Task: estimate the DFT-PBEsol result for Co4NbV3 (I4/mmm, tetragonal).
Answer: B0 239 GPa

Task: estimate the DFT-r2SCAN result for SrLa2S2F4 (I4/mmm, tetragonal).
Answer: conduction-band Fröhlich electron–phonon coupling constant 2.51, polaron binding energy for electrons 112 meV, electron polaron mass 1.1 mₑ, hole Fröhlich parameter αh 3.25, hole polaron binding energy 147 meV and polaronic hole mass 2.9 mₑ

Q: What does DFT-r2SCAN give for LaRhH6 (R-3m, rhombohedral)?
A: The electron effective mass m* is 0.58 mₑ.

Q: What does DFT-r2SCAN give for BaCaPdSi3 (Fmmm, orthorhombic)?
A: The DOS at the Fermi level is 0.45 per eV per atom.

Task: estimate the r²SCAN+U result for Zn2NiAsO6 (C2/c, monoclinic).
Answer: C11 252 GPa, C12 118 GPa, C13 107 GPa, C22 333 GPa, C23 125 GPa and C33 310 GPa

Task: estimate the r²SCAN+rVV10 result for 1T-tantalum carbosulfide.
Answer: energy width ΔE of the hyperbolic window 1.13 eV and mean interband ε″ (800–2500 nm) 16

Task: estimate the DFT-HSE06 result for interstitial N in amorphous AlN (mean over sites) (remark: this method failed its lab check in oxides; a learned potential made the glass).
Answer: effective correlation energy U_eff at q = 0 0.19 eV, effective correlation energy U_eff at q = -1 1.56 eV and effective correlation energy U_eff at q = -2 -0.80 eV

Q: What does DFT-r2SCAN give for hexagonal plutonium trihydride (P63/mmc, hexagonal)?
A: The Pugh's ductility index (B/G) is 1.36, the longitudinal wave velocity is 3.87 km s⁻¹, the speed of sound (transverse waves) is 2.35 km s⁻¹, the mean acoustic wave velocity is 2.60 km s⁻¹, the Debye temperature is 357 K and the minimal lattice thermal conductivity (k_min) is 1.0 W m-1 K-1.

Q: What does r²SCAN+rVV10 give for CdZn2Se3 (Cc, monoclinic)?
A: The F_vib including zero-point energy at 50 K is 26 meV atom⁻¹, the F_vib including zero-point energy at 100 K is 20 meV atom⁻¹, the F_vib including zero-point energy at 200 K is -3 meV atom⁻¹, the F_vib including zero-point energy at 298 K is -38 meV atom⁻¹, the F_vib including zero-point energy at 600 K is -187 meV atom⁻¹ and the F_vib including zero-point energy at 1000 K is -444 meV atom⁻¹.

Q: What does DFT-r2SCAN give for a CdZnSi2As4(001) slab (I-4, tetragonal) (top layer a half-occupied layer of CdSi, then 2 As, from the bulk band edges)?
A: The conduction band minimum below the vacuum level is 3.36 eV.

Q: What does DFT-r2SCAN give for Hf3TaAl8 (R3m) (remark: metallic, and in good metals electrons carry most of the heat)?
A: The Pugh's ductility index (B/G) is 1.31, the longitudinal wave velocity is 5.93 km s⁻¹, the speed of sound (transverse waves) is 3.65 km s⁻¹, the mean acoustic wave velocity is 4.02 km s⁻¹, the Debye temperature is 469 K and the minimal lattice thermal conductivity (k_min) is 1.1 W m-1 K-1.

Q: What does DFT-r2SCAN give for Nb4MoS8 (P63/mmc, hexagonal)?
A: The calculated VBM–CBM gap is 0.00 eV.

Q: What does DFT-r2SCAN give for BaAl2SiS6 (P1, triclinic)?
A: The phonon frequency ω of the mode with the highest Raman intensity is 324 cm^-1, the percentage of the total Raman spectral area in the strongest line is 36, the absolute Raman efficiency of the dominant peak is 410 ×10⁻⁹ per cm per sr, the Raman efficiency (total) is 1100 ×10⁻⁹ per cm per sr and the ⟨ε∞⟩ is 4.65.

Task: estimate the DFT-r2SCAN result for Ca2RhPd3Sb4 (P-4m2, tetragonal).
Answer: abs. cross section per particle volume (small sphere in water, 400–700 nm) 27 μm²/μm³ and abs. cross section per particle volume (small sphere in water, 700–1350 nm) 5.9 μm²/μm³

Task: estimate the r²SCAN+U + SOC result for holes in SrNiF6 (R-3m).
Answer: thermopower at 900 K for a doping level of 1e+18 cm⁻³ 842 μV/K, thermopower at 900 K for a doping level of 1e+19 cm⁻³ 644 μV/K, thermopower at 900 K for a doping level of 1e+20 cm⁻³ 446 μV/K and thermopower at 900 K for a doping level of 1e+21 cm⁻³ 254 μV/K

Q: What does r²SCAN+rVV10 give for Na3Sr3GaP4 (P63mc, hexagonal)?
A: The energy above the convex hull is 0.0 meV atom⁻¹, the energy of cohesion is 3.37 eV/atom and the mass per unit volume is 3.14 g/cm3.

Q: What does DFT-PBEsol give for a neutral lithium interstitial defect (Li_i) in fluorite plutonium(IV) oxide (supercell of 24 atoms)?
A: The maximum host-atom displacement is 0.056 Å.

Q: What does DFT-r2SCAN give for HfTi2N2 (Immm, orthorhombic)?
A: The magnetic moment is 0.00 μB/atom.

Task: estimate the r²SCAN+rVV10 result for NbSe2ICl (P-1, triclinic).
Answer: chlorine 3p band centre (filled states only, valence band top at zero) -3.73 eV

Q: What does r²SCAN+U give for Ba2AcUO6 (P21/c, monoclinic)?
A: The valence-band separation Ev1 − Ev2 within the VBM spin channel is 0.00 eV and the absolute energy difference between the majority- and minority-spin VBMs is 1.14 eV.

Q: What does DFT-r2SCAN give for Sc2InB2 (Cmmm, orthorhombic)?
A: The color coordinate L* is 71, the CIE a* is 4, the color parameter b* is -2 and the CIELAB chroma C* is 5.

Q: What does r²SCAN+rVV10 give for Hf2TeS6 (C2/m, monoclinic) (calculated at 300 K)?
A: The lattice contribution to the thermal conductivity parallel to a is 3.3 W m-1 K-1, the lattice thermal conductivity κl in the b direction is 5.5 W m-1 K-1 and the lattice thermal conductivity along [001] is 2.5 W m-1 K-1.

Task: estimate the r²SCAN+rVV10 result for FrCmSe2 (R-3m).
Answer: V/N 34.1 Å^3/atom

Q: What does DFT-r2SCAN give for GdYZn2As2O2 (P4mm, tetragonal)?
A: The electron effective mass in the ab plane is 0.31 mₑ and the effective electron mass in the c direction is 1.2 mₑ.